{"compound": "Ba6SrYb2Al6O18", "space_group": "R-3m", "method": "r²SCAN, harmonic, at constant volume", "harmonic heat capacity at 298 K by r2SCAN [J/(mol K)]": 644}
{"compound": "Zr5Ge2Bi2", "space_group": "Cmce", "method": "r²SCAN, harmonic, at constant volume", "harmonic heat capacity at 298 K by r2SCAN [J/(mol K)]": 214.2}
{"compound": "Ni3Sn", "space_group": "P63/mmc", "method": "r²SCAN, harmonic, at constant volume", "harmonic heat capacity at 298 K by r2SCAN [J/(mol K)]": 93.6, "experiment": "heat capacity 23.821 cal/(mol K) (298 K)"}
{"compound": "Zr5Pt3", "space_group": "P63/mcm", "method": "r²SCAN, harmonic, at constant volume", "harmonic heat capacity at 298 K by r2SCAN [J/(mol K)]": 193.6}
{"compound": "Zn3InGaO6", "space_group": "R3m", "method": "r²SCAN, harmonic, at constant volume", "harmonic heat capacity at 298 K by r2SCAN [J/(mol K)]": 216}
{"compound": "LiTa6C6F2", "space_group": "P-4m2", "method": "r²SCAN, harmonic, at constant volume", "harmonic heat capacity at 298 K by r2SCAN [J/(mol K)]": 279}
{"compound": "Ta6V7", "space_group": "R-3m", "method": "r²SCAN, harmonic, at constant volume", "harmonic heat capacity at 298 K by r2SCAN [J/(mol K)]": 302}
{"compound": "half-Heusler ThNiSn", "system": "element: Ni", "method": "r²SCAN, harmonic, at constant volume", "harmonic heat capacity at 298 K by r2SCAN [J/(mol K)]": 72.6}
{"compound": "Ag6(TeO6)(O2)", "space_group": "R-3", "method": "r²SCAN, harmonic, at constant volume", "harmonic heat capacity at 298 K by r2SCAN [J/(mol K)]": 318}
{"compound": "ScW2C3", "space_group": "P63/mmc", "method": "r²SCAN, harmonic, at constant volume", "harmonic heat capacity at 298 K by r2SCAN [J/(mol K)]": 105.6}
{"compound": "Sr3Rh2Sb2", "space_group": "Pbcm", "method": "r²SCAN, harmonic, at constant volume", "harmonic heat capacity at 298 K by r2SCAN [J/(mol K)]": 170.1}
{"compound": "Ni3Ge2", "space_group": "R-3m", "method": "r²SCAN, harmonic, at constant volume", "harmonic heat capacity at 298 K by r2SCAN [J/(mol K)]": 115.5}
{"compound": "CsLi2Sb", "space_group": "P-3m1", "method": "r²SCAN+rVV10, harmonic, at constant volume", "harmonic heat capacity at 298 K by r2SCAN [J/(mol K)]": 92.4}
{"compound": "Na2InAlS4", "space_group": "I-4", "method": "r²SCAN, harmonic, at constant volume", "harmonic heat capacity at 298 K by r2SCAN [J/(mol K)]": 179.2}
{"compound": "CuGe2As3", "space_group": "Cc", "method": "r²SCAN+rVV10, harmonic, at constant volume", "harmonic heat capacity at 298 K by r2SCAN [J/(mol K)]": 139.2}
{"compound": "NaPd3Hg5", "space_group": "P6/mmm", "system": "element: Na", "method": "r²SCAN, harmonic, at constant volume", "harmonic heat capacity at 298 K by r2SCAN [J/(mol K)]": 220.5}